Simulation summary

DFT-r2SCAN run on ordered Cs1.5Rb0.5MoO4 [No. 164] finished: basal-plane hole effective mass = 25 m_0, m*_h,∥c = 12 m_0
DFT-r2SCAN run on yttrium nickel zinc phosphide Y2Ni4ZnP3 [No. 115] finished: absorptive part of the interband relative permittivity at 3 eV = 9.9, absorptive part of the interband relative permittivity at 5 eV = 9.6